Nb-V compound Nb₆V (C2/m, #12) | r2SCAN+rVV10 | conventional cell volume 241.4 Å³ | number of atoms in the cell 14 | volume per atom 17.24 Å³
Cu₂CdSiS₄ (Aem2, #39) | r²SCAN | volume of the conventional unit cell (32 atoms) 622.9 Å³
PaNiSi (I41md) | r²SCAN | unit-cell volume 211.1 Å³ | number of formula units Z 4
HfMoS4 (P-6m2) | PBE+D3(BJ) | unit-cell volume 115.5 Å³ | number of atoms in the cell 6
BaRhO₆I (P312, #149) | r²SCAN | unit cell volume 137.7 Å³ | number of atoms in the cell 9
Mg8SSe7 (P3m1) | PBEsol | conventional cell volume 410.6 Å³ | number of atoms in the cell 16
Cs₄CdPb₃Br₁₂ (cesium cadmium lead bromide) (Im3̄m, #229) | r²SCAN | unit cell volume 1593 Å³ | number of formula units Z 2
Cu₂SiSe₃ (Cc, #9) | r²SCAN | volume of the conventional unit cell 496.6 Å³ | number of formula units Z 4 | volume per atom 20.69 Å³
anti-PbCl2-type rubidium sulfide | RPBE | cell volume V 475.5 Å³ | number of formula units Z 4
La-Ni-Ga compound LaNi₄Ga (Cmmm, #65) | r2SCAN+rVV10 | unit cell volume 172.7 Å³ | number of formula units Z 2
perovskite gadolinium manganite | PBE0 | unit-cell volume (20 atoms) 232.6 Å³
Ba₄GaSbO₈ (Cmmm, #65) | r²SCAN | cell volume V (28 atoms) 441.6 Å³ | volume per atom 15.77 Å³
RbPbPaS₄ (rubidium lead protactinium sulfide) (Imma, #74) | r2SCAN+rVV10 | volume of the unit cell 845.0 Å³ | number of atoms in the cell 28 | volume per atom 30.18 Å³
Ca-Ag-Ga compound CaAg₇Ga₅ (Imm2, #44) | r²SCAN | volume of the unit cell 462.8 Å³ | number of atoms in the cell 26
Mo₂VReS₈ (molybdenum vanadium rhenium sulfide) (Pmm2, #25) | LDA | unit cell volume 194.4 Å³ | number of formula units Z 1
Mn-Fe-Co-Sn compound MnFeCoSn (F4̄3m, #216) | optB88-vdW | volume of the unit cell 210.8 Å³ | number of formula units Z 4 | volume per atom 13.18 Å³
sodium trititanate (P2₁/m, #11) | PET-OMATPES (a learned potential that was trained on r2SCAN), at its own relaxed structure and not DFT's | unit cell volume 289.2 Å³ | number of formula units Z 2
CoNi2Li (P4/mmm) | PBEsol | conventional cell volume (Z = 1) 43.55 Å³
ordered Ga₀.₈Al₀.₂P (I4̄, #82) | PBE | cell volume 417.0 Å³ | number of atoms in the cell 20
gallium bismuthide (P4/nmm, #129) | r2SCAN+rVV10 | volume of the unit cell (4 atoms) 110.6 Å³
CaZnN (P4/nmm) | r2SCAN+rVV10 | cell volume V (6 atoms) 92.58 Å³
Ti-Pt-Pd compound TiPt₆Pd (P4/mmm, #123) | LDA | cell volume 116.8 Å³ | number of formula units Z 1
RuNbN₂ (ruthenium niobium nitride) (I4₁/amd, #141) | MACE-MPA-0 (machine-learned potential) | volume of the unit cell 162.9 Å³ | number of formula units Z 4
Sc-Ti-Mn compound ScTi₃Mn₈ (C2/m, #12) | r²SCAN | unit cell volume (48 atoms) 717.6 Å³